{"formula": "In3Ga3Sb5As", "sg": "Pm", "xc": "DFT-PBEsol", "unit-cell volume [Å³]": 770.8, "number of atoms in the cell": 24}
{"formula": "CoPS", "sg": "Pca2₁", "xc": "DFT-PBEsol", "unit-cell volume [Å³]": 152.4, "number of atoms in the cell": 12, "volume per atom [Å³]": 12.70}
{"formula": "MnNbO₄", "sg": "Cmmm", "xc": "DFT-PBEsol", "remark": "not the ground state", "unit-cell volume (Z = 2) [Å³]": 133.2, "volume per atom [Å³]": 11.10}
{"formula": "Ba₂LaNbO₆", "sg": "Fm3̄m", "xc": "DFT-PBEsol", "unit-cell volume [Å³]": 644.3, "number of atoms in the cell": 40}
{"formula": "Mn₄Ru₂Co₉Si₅", "sg": "R3̄m", "xc": "DFT-PBE", "unit-cell volume (hexagonal axes) [Å³]": 688.8, "number of formula units Z": 3}
{"formula": "ZrTaSi4", "sg": "F222", "xc": "PET-OMat-S (machine-learned potential)", "unit-cell volume (Z = 4) [Å³]": 374.7}
{"formula": "RbAgO", "sg": "I4/mmm", "xc": "DFT-r2SCAN", "unit-cell volume [Å³]": 585.7, "number of formula units Z": 8, "volume per atom [Å³]": 24.40}
{"formula": "BiSbO₄", "sg": "I4₁/a", "xc": "TM", "unit-cell volume [Å³]": 326.0, "number of formula units Z": 4}
{"formula": "MgHfPtZn", "sg": "F-43m", "xc": "WC", "unit-cell volume (16 atoms) [Å³]": 266.3}
{"formula": "PbZn3TeSe2S", "sg": "Pm", "xc": "DFT-HSE06", "unit-cell volume (8 atoms) [Å³]": 211.9}
{"formula": "KNiW₂O₈", "sg": "P3̄m1", "xc": "PBE+U", "unit-cell volume [Å³]": 214.1, "number of atoms in the cell": 12}
{"formula": "TaPtS₄", "sg": "P2/m", "xc": "PBE+D3(BJ)", "unit-cell volume (6 atoms) [Å³]": 114.5}
{"formula": "Li₂PuCl₈", "sg": "C2/m", "xc": "r2SCAN+rVV10", "unit-cell volume [Å³]": 618.2, "number of atoms in the cell": 22}
{"formula": "Cs₂CaNiBr₆", "sg": "P6̄m2", "xc": "DFT-r2SCAN", "unit-cell volume [Å³]": 690.8, "number of formula units Z": 2, "volume per atom [Å³]": 34.54}
{"formula": "Rb₂SnO₂", "sg": "P2₁2₁2₁", "xc": "DFT-r2SCAN", "unit-cell volume [Å³]": 488.6, "number of atoms in the cell": 20}
{"formula": "PbSe3", "sg": "P21/m", "xc": "r2SCAN+rVV10", "unit-cell volume [Å³]": 242.5, "number of atoms in the cell": 8}
{"formula": "NbH", "sg": "Cccm", "xc": "DFT-r2SCAN", "unit-cell volume (8 atoms) [Å³]": 83.04}
{"formula": "Ga₂Sb₂SeSTe₄", "sg": "Imm2", "xc": "PET-OMat-S (machine-learned potential)", "unit-cell volume [Å³]": 552.4, "number of atoms in the cell": 20}
{"formula": "Ag₄TeS₅", "sg": "I4/m", "xc": "PET-OMat-S (machine-learned potential)", "unit-cell volume [Å³]": 394.9, "number of formula units Z": 2}
{"formula": "CuTeSe", "sg": "P2₁3", "xc": "DFT-r2SCAN", "unit-cell volume (12 atoms) [Å³]": 261.1}
{"formula": "CsZnSb", "sg": "P6₃/mmc", "xc": "DFT-r2SCAN", "unit-cell volume [Å³]": 219.4, "number of atoms in the cell": 6, "volume per atom [Å³]": 36.56}
{"formula": "Li₂SnGeS₄", "sg": "I4̄2m", "xc": "DFT-r2SCAN", "unit-cell volume (16 atoms) [Å³]": 327.4}
{"formula": "YScO3", "sg": "Pnma", "xc": "DFT-HSE06", "unit-cell volume (20 atoms) [Å³]": 243.8, "volume per atom [Å³]": 12.19}
{"formula": "NiBiIn₄", "sg": "P4/mmm", "xc": "r2SCAN+rVV10", "unit-cell volume [Å³]": 149.4, "number of atoms in the cell": 6}
{"formula": "RuAgCu₂", "sg": "P2/m", "xc": "optB86b-vdW", "unit-cell volume (4 atoms) [Å³]": 54.66, "volume per atom [Å³]": 13.66}
{"formula": "Ba₃GaN₃", "sg": "P6₃/m", "xc": "DFT-r2SCAN", "unit-cell volume [Å³]": 320.5, "number of formula units Z": 2}
{"formula": "Cs₂MgH₄", "sg": "I4/mmm", "xc": "DFT-r2SCAN", "unit-cell volume (Z = 2) [Å³]": 273.5}
{"formula": "Zr2SeS", "sg": "Imma", "xc": "DFT-HSE06", "unit-cell volume [Å³]": 305.1, "number of formula units Z": 4, "volume per atom [Å³]": 19.07}
{"formula": "Pr3NbO7", "sg": "Cmcm", "xc": "DFT-r2SCAN", "unit-cell volume [Å³]": 644.6, "number of formula units Z": 4}
{"formula": "LaBiIrO₆", "sg": "P1̄", "xc": "DFT-r2SCAN", "unit-cell volume [Å³]": 258.8, "number of atoms in the cell": 18}
{"formula": "Rb₄SeTe", "sg": "R3̄m", "xc": "DFT-r2SCAN", "unit-cell volume (hexagonal axes, 18 atoms) [Å³]": 859.9, "volume per atom [Å³]": 47.77}
{"formula": "Ca₃SiO₅", "sg": "P4̄3m", "xc": "TM", "unit-cell volume [Å³]": 123.4, "number of atoms in the cell": 9}